Calculated properties

Si2CGe [Pmn2_1, orthorhombic] by GFN1-xTB (tight binding) => unit cell volume (8 atoms) 129.2 Å³, volume per atom 16.15 Å³
LaIrSiP [P4/nmm, tetragonal] by OFR2 (remark: doubtful: the cell isn't fully relaxed) => volume of the unit cell (Z = 2) 157.1 Å³
intermetallic Ni3Pd4Cu [C2/m, monoclinic] by DFT (r2SCAN) => cell volume 209.3 Å³, number of atoms in the cell 16
open-framework Si (Si24) by r²SCAN+rVV10 => unit cell volume (24 atoms) 517.9 Å³